DFT results

| compound | space group | functional | result |
|---|---|---|---|
| KNiC2O6 | R-3 | r²SCAN+U | magnetic moment at the Ni site 1.56 Bohr magnetons; magnetic moment at the O site -0.07 Bohr magnetons |
| Ni3U3Sb4 | I-43d | r2SCAN | magnetic moment at the Ni site -0.22 Bohr magnetons; magnetic moment at the Sb site -0.05 Bohr magnetons |
| AmLiCs2Cl6 | Fm-3m | r²SCAN+rVV10 | magnetic moment at the Am site 5.71 Bohr magnetons |
| TiAl5 | P6322 | r2SCAN | magnetic moment at the Ti site 0.86 Bohr magnetons |
| SnZnEu | Pnma | r2SCAN | magnetic moment at the Eu site 6.86 Bohr magnetons; magnetic moment at the Sn site -0.04 Bohr magnetons |
| IrFe3 | P4/mmm | r2SCAN | magnetic moment at the Ir site 0.84 Bohr magnetons |
| Cr5MoV6 | Cmmm | r2SCAN | magnetic moment at the Mo site 0.40 Bohr magnetons |
| CrCoY2O6 | P21/c | r²SCAN+U | magnetic moment at the Co site 0.10 Bohr magnetons; magnetic moment at the Cr site 2.39 Bohr magnetons |
| UAg2Br6 | R-3 | r²SCAN+U | magnetic moment at the U site 1.98 Bohr magnetons |
| Ga2Ir2Co2FeMn | P-4m2 | r2SCAN | magnetic moment at the Mn site 3.41 Bohr magnetons; magnetic moment at the Fe site 3.11 Bohr magnetons; magnetic moment at the Co site 1.50 Bohr magnetons; magnetic moment at the Ir site 0.23 Bohr magnetons |
| CrFe2O4 | P41 | r²SCAN+U | magnetic moment at the Cr site 2.36 Bohr magnetons |
| AuCr2Te4 | Fd-3m | r²SCAN+rVV10 | magnetic moment at the Au site -0.07 Bohr magnetons; magnetic moment at the Cr site 3.10 Bohr magnetons; magnetic moment at the Te site -0.16 Bohr magnetons |
| tetragonal Ru2Sr3O7 | - | r2SCAN | magnetic moment at the Ru site 1.14 Bohr magnetons |
| TaAm3O6 | P21/c | r2SCAN | magnetic moment at the Ta site 0.07 Bohr magnetons |
| RhBa6S | R-3 | r2SCAN | magnetic moment at the Rh site 0.17 Bohr magnetons |
| TiScSr2O6 | C2/m | r2SCAN | magnetic moment at the Ti site -0.04 Bohr magnetons |
| GaZn2La6 | Fmmm | r2SCAN | magnetic moment at the Zn site -0.08 Bohr magnetons; magnetic moment at the Ga site -0.06 Bohr magnetons |
| CuNiF5 | P-1 | r²SCAN+U | magnetic moment at the Cu site 0.71 Bohr magnetons; magnetic moment at the Ni site 1.20 Bohr magnetons |
| RhMnSrO6 | P312 | r2SCAN | magnetic moment at the Mn site 2.33 Bohr magnetons; magnetic moment at the Rh site -1.10 Bohr magnetons; magnetic moment at the O site -0.19 Bohr magnetons |
| Al2Fe9Ta | P4/mmm | r2SCAN | magnetic moment at the Ta site -0.62 Bohr magnetons; magnetic moment at the Al site -0.16 Bohr magnetons |
| EuRb2F4 | I4/mmm | r2SCAN | magnetic moment at the Eu site 6.65 Bohr magnetons |
| AlNiAgF6 | P-31c | r²SCAN+U | magnetic moment at the Ni site 1.75 Bohr magnetons; magnetic moment at the F site 0.03 Bohr magnetons |
| Fe5MnSc2B2 | P4/mbm | r2SCAN | magnetic moment at the Sc site -0.38 Bohr magnetons; magnetic moment at the Mn site 3.21 Bohr magnetons; magnetic moment at the B site -0.17 Bohr magnetons |
| CoZnEu2O2S2 | P3m1 | r2SCAN | magnetic moment at the Co site -2.04 Bohr magnetons |
| Cs2Fe(SO4)2·6H2O | P21/c | r²SCAN+U | magnetic moment at the Fe site 3.50 Bohr magnetons |
| MoAlCa2O6 | P21/c | r²SCAN+U | magnetic moment at the Mo site 0.53 Bohr magnetons |
| Zn17MnSc | R3m | r2SCAN | magnetic moment at the Sc site 0.05 Bohr magnetons; magnetic moment at the Mn site 4.23 Bohr magnetons |
| C20H32CoN10O8 | P-1 | r²SCAN+rVV10 | magnetic moment at the Co site 2.58 Bohr magnetons |
| InMg2LaSi | I4mm | r2SCAN | magnetic moment at the La site 0.09 Bohr magnetons |
| Zn8Zr3Y | P3m1 | r2SCAN | magnetic moment at the Y site 0.34 Bohr magnetons |
| C12H16CuN4O4 | P21/c | r²SCAN+rVV10 | magnetic moment at the Cu site 0.69 Bohr magnetons |
| Ni2MnCr | I-4m2 | r2SCAN | magnetic moment at the Cr site -2.93 Bohr magnetons; magnetic moment at the Mn site 3.41 Bohr magnetons |